Simulation summary

* rock-salt zirconium(III) nitride, calculated at 300 K: r²SCAN ω at 50% κph accumulation 123 cm^-1, ω at 90% κph accumulation 190 cm^-1